| formula | space group | system | functional | remark | result |
|---|---|---|---|---|---|
| Ag-Cu-Al compound Ag₂Cu₃Al | - | (001)-cut slab, about 13 Å thick (on the ordered crystal's own axes), with Co for the outermost Ag | PBEsol+DMFT | - | electronic specific heat coefficient C_el/T 46.746 mJ/(mol K²) |
| monoclinic Ru₂SbTe₃ | Pm | - | r²SCAN | - | distance to the convex hull 49 meV atom⁻¹; energy of cohesion 4.00 eV per atom; DOS at the Fermi level 0.28 per eV per atom; bare electronic specific heat coefficient γ 3.90 mJ/(mol K²); mass density 8.53 g/cc; formation energy E_f calculated with spin–orbit coupling (SOC) -0.331 eV per atom |
| monoclinic calcium iron fluoride CaFeF₅ | P2₁/c | - | r2SCAN+U | - | vibrational contribution to the entropy at 50 K 14.0 J/(mol K); vibrational contribution to the entropy at 100 K 49.0 J/(mol K); vibrational contribution to the entropy at 200 K 119.7 J/(mol K); vibrational contribution to the entropy at 298 K 174.3 J/(mol K); vibrational contribution to the entropy at 600 K 285.6 J/(mol K); vibrational contribution to the entropy at 1000 K 372.4 J/(mol K) |
| monoclinic double perovskite WCoSr₂O₆ | - | - | r2SCAN+U | - | vibrational contribution to the entropy at 50 K 17 J/(mol K); vibrational contribution to the entropy at 100 K 64 J/(mol K); vibrational contribution to the entropy at 200 K 156 J/(mol K); vibrational contribution to the entropy at 298 K 229 J/(mol K); vibrational contribution to the entropy at 600 K 383 J/(mol K); vibrational contribution to the entropy at 1000 K 505 J/(mol K) |
| (110)-oriented tetragonal Ti-Co compound TiCo₈ surface | I4/mmm | 10.5 Å film | PBEsol+DMFT | - | electronic specific heat coefficient C_el/T 184.23 mJ/(mol K²) |
| monoclinic Zn₃O₂Se | P2₁ | - | PET-MAD, harmonic, at constant volume, on a structure that the potential relaxed and DFT didn't | - | harmonic vibrational heat capacity at T = 298 K using a machine-learning force field (MLFF) 127.2 J/(mol K) |
| amorphous Si₀.₃₇Y₀.₃₄Hf₀.₂₉O₁.₈₃ | - | - | r2SCAN+rVV10 | a learned potential made the glass | vibrational entropy (300 K) 2.24 k_B per atom; phonon zero-point energy 79.0 meV atom⁻¹ |
| NiAs-type CuSn | - | - | GGA-PBEsol | - | softest optical mode frequency at q = 0 (negative if unstable) 114.9 cm⁻¹; average linear thermal expansion coefficient at 300 K 15.78 ppm/K; α_⊥c(300 K) 16.25 ppm/K; α_c at 300 K 14.83 ppm/K; Gruneisen gamma at 300 K 1.968; heat capacity at constant pressure (300 K) 49.92 J/(mol K) |
| SrTe2 | I4/mcm | - | GGA-PBEsol | - | heat capacity at constant pressure (300 K) 75.30 J/(mol K); absolute entropy at 298.15 K 143.49 J/(mol K) |
| V12Al3Ge | Pmmm | - | r²SCAN | - | distance to the convex hull 78 meV atom⁻¹; energy of cohesion 4.65 eV per atom; DOS at the Fermi level 1.06 per eV per atom; bare electronic specific heat coefficient γ 40.0 mJ/(mol K²); mass density 5.75 g/cc |
| tetragonal Ba-Hf-Pt compound BaHfPt | P4/nmm | - | r²SCAN | - | distance to the convex hull 65 meV atom⁻¹; energy of cohesion 5.44 eV per atom; DOS at the Fermi level 1.00 per eV per atom; bare electronic specific heat coefficient γ 7.05 mJ/(mol K²); mass density 9.95 g/cc; formation energy E_f calculated with spin–orbit coupling (SOC) -0.748 eV per atom |
| amorphous Al52Zr20Si19Mg9 oxide | - | - | r2SCAN+rVV10 | a learned potential made the glass | vibrational entropy (300 K) 1.77 k_B per atom; phonon zero-point energy 87.8 meV atom⁻¹ |